| Crystal | Symmetry | Method | Orbital moment of the most magnetic element [μB] |
|---|---|---|---|
| Ni3Cu | Pmm2 | DFT (PBEsol) | 0.041 |